Calculated properties

- Mg$_{3}$IO$_{6}$ (space group R$\bar{3}$): r2SCAN energy above the convex hull 45 meV/atom, energy of cohesion 4.24 eV/atom, ρ 4.22 g/cc, energy of formation including the spin-orbit interaction -1.890 eV/atom
- Pd4CoCu3O8 (space group R-3m): BEEF-vdW calculated energy band gap 0.00 eV